| Crystal | Symmetry | Method | Result |
|---|---|---|---|
| monoclinic ZnCaGe₂ | P2₁/m | r²SCAN | states at the Fermi level per eV per atom of its element (Ca 3d) 0.17; states at the Fermi level per eV per atom of its element (Zn 3d) 0.009; states at the Fermi level per eV per atom of its element (Ge 4s) 0.022; states at the Fermi level per eV per atom of its element (Ge 4p) 0.24 |
| cubic Co₆La₁₂Sr | Im3̄ | r²SCAN | states at the Fermi level per eV per atom of its element (Sr 4d) 1.02; states at the Fermi level per eV per atom of its element (La 5d) 0.67; states at the Fermi level per eV per atom of its element (La 4f) 0.067; states at the Fermi level per eV per atom of its element (Co 3d) 0.48 |
| cubic Mn₄K₃F₁₂ | Im3̄m | r2SCAN+U | states at the Fermi level per eV per atom of its element (Mn 3d) 0.44; states at the Fermi level per eV per atom of its element (F 2p) 0.088 |
| MgNi2O4 | Cm | r2SCAN+U | states at the Fermi level per eV per atom of its element (Ni 3d) 0.12; states at the Fermi level per eV per atom of its element (O 2p) 0.11 |